At the rVV10 level, PtNiTe4 in P2/m shows a unit cell volume (6 atoms) of 152.1 Å³.
At the LDA level, Cs2SCl6 in Fm-3m shows a volume of the unit cell of 946.0 Å³ and a number of formula units Z of 4.
At the HSE06 level, RbLuN4O12 in P-421c shows a unit-cell volume (36 atoms) of 599.0 Å³.
At the r2SCAN level, Ir4Y3Ge13 in Pm-3n shows a unit cell volume of 726.0 Å³ and a number of formula units Z of 2.
At the r2SCAN level, AlInP2 in P3m1 shows a volume of the unit cell of 91.90 Å³, a number of atoms in the cell of 4 and a volume per atom of 22.98 Å³.
At the PET-OMAD-S (machine-learned potential) level, LuCuS2 in P3m1 shows a cell volume of 74.99 Å³, a number of formula units Z of 1 and a volume per atom of 18.75 Å³.
At the PBEsol level, Zn3MgO4 in Pm-3m shows a cell volume of 77.26 Å³ and a number of formula units Z of 1.
According to r²SCAN+U, SrLaCuFeO5 in Cc has a volume of the conventional unit cell of 492.5 Å³ and a number of formula units Z of 4.
At the r2SCAN level, NiLi3H6 in Fm-3m shows a volume of the unit cell of 297.2 Å³ and a number of formula units Z of 4.
At the HSE06 level, Fe2P2O7 in P21/c shows a cell volume (Z = 2) of 248.6 Å³ and a volume per atom of 11.30 Å³.
At the PBEsol level, LiCu3 in Pm-3m shows a volume of the unit cell (4 atoms) of 45.75 Å³.
At the r²SCAN+rVV10 level, N2BrCl in C2/c shows a unit cell volume (16 atoms) of 409.0 Å³ and a volume per atom of 25.56 Å³.
At the r²SCAN+rVV10 level, Bi2ZnK2Cs2 in R-3m shows a unit-cell volume (hexagonal axes, Z = 3) of 1007 Å³.
According to PET-OMat-S (machine-learned potential), IrHf4As in P4/mcc has a unit-cell volume of 236.7 Å³ and a number of formula units Z of 2.
According to PBE+D3, SnSiO4 in F-43m has a volume of the conventional unit cell (24 atoms) of 545.8 Å³.
According to r²SCAN+rVV10, PuInNa2Br8 in P2/m has a volume of the unit cell of 373.8 Å³ and a number of atoms in the cell of 12.
According to PBEsol, Al4P3As in I-42m has a volume of the unit cell (16 atoms) of 336.8 Å³.
At the r2SCAN level, Tc3Pa3Th4 in P63mc shows a cell volume V (Z = 2) of 510.2 Å³.
According to r2SCAN, AlGaPSb in P3m1 has a conventional cell volume of 97.71 Å³, a number of formula units Z of 1 and a volume per atom of 24.43 Å³.
According to MS0, PtZrMg in P-62m has a cell volume of 168.1 Å³ and a number of atoms in the cell of 9.
At the SevenNet-0 (machine-learned potential) level, Mg6S5Se in P3m1 shows a cell volume V of 284.7 Å³, a number of formula units Z of 1 and a volume per atom of 23.72 Å³.
At the r²SCAN+U level, Mg3NiO4 in Pm-3m shows a conventional cell volume of 74.16 Å³, a number of formula units Z of 1 and a volume per atom of 9.270 Å³.
According to PBE+U, Cr3CuScO8 in P63mc has a unit cell volume (26 atoms) of 288.3 Å³.
At the PBEsol level, AuNb in Pmma shows a unit cell volume (Z = 2) of 67.60 Å³.